Calculated properties

WSi<sub>2</sub>(001) (I4/mmm) covered by MgF<sub>2</sub>(100) (P4<sub>2</sub>/mnm) / r²SCAN+rVV10 (remark: an idealized interface; this method failed its lab check) / inverse interface capacitance 1/C<sub>i</sub> (ions relaxed): -2.3 m²/F / relaxed-ion EOT penalty: -0.8 angstrom